Computed values

HSE06 gives AgKBr6 [P-1] a calculated minimum direct energy gap of 2.05 eV and a calculated Eg^SOC of 2.00 eV.
r2SCAN gives LaCuO3 [Pnma] a calculated minimum direct energy gap of 0.88 eV.
HSE06 gives GaCdCuS3 [Cm] a calculated minimum direct energy gap of 1.41 eV, a mass density of 4.51 g/cm3 and an E_compound − E_competing phases of 29 meV/atom.
HSE06 gives SbP2O6F2 [P-3] a calculated minimum direct energy gap of 1.47 eV and a calculated Eg^SOC of 1.37 eV.
HSE06 predicts that LaPS [Pnma] has a calculated minimum direct energy gap of 1.29 eV and a calculated Eg^SOC of 0.73 eV.
HSE06 gives ordered InSe0.75S0.25 [P63mc] a calculated minimum direct energy gap of 1.28 eV and a calculated Eg^SOC of 1.26 eV.
HSE06 predicts that CrNpSe4 [P2/m] has a calculated minimum direct energy gap of 1.09 eV.
HSE06 predicts that BeB2CN4 [I-42m] has a calculated minimum direct energy gap of 5.59 eV and a mass density of 3.47 g/cm3.
r²SCAN+rVV10 gives Ba4PuCl10 [I4/m] a calculated minimum direct energy gap of 0.60 eV.
HSE06 predicts that GaBr2 [Pnna] has a calculated minimum direct energy gap of 3.72 eV and a calculated Eg^SOC of 3.70 eV.
HSE06 gives Li2MgTc2O6 [P21] a calculated minimum direct energy gap of 3.20 eV.
r²SCAN+rVV10 gives HgTl2Cl3F [Immm] a calculated minimum direct energy gap of 2.71 eV and a calculated Eg^SOC of 1.78 eV.
HSE06 gives Pb3BiV3O12 [Cc] a calculated minimum direct energy gap of 3.98 eV.
HSE06 gives BiNaRb2Br6 [P21/c] a calculated minimum direct energy gap of 4.25 eV, a calculated Eg^SOC of 3.20 eV and a calculated smallest same-k valence-to-conduction gap with SOC of 3.20 eV.
GW (G₀W₀@r²SCAN) predicts that defect chalcopyrite Ga2HgSe4 [I-4] has a calculated minimum direct energy gap of 2.13 eV, a renormalisation factor Z at the valence-band maximum of 0.77, a Z(CBM) of 0.79, a calculated Eg^SOC of 2.00 eV and a calculated smallest same-k valence-to-conduction gap with SOC of 2.00 eV. As measured, it has a smallest direct gap of 1.95 eV (thiogallate, 300 K, optical) and a band gap of 1.95 eV (300 K, unpolarized, optical absorption).
r²SCAN+U+rVV10 predicts that TiSrRbBr6 [Cc] has a calculated minimum direct energy gap of 1.70 eV.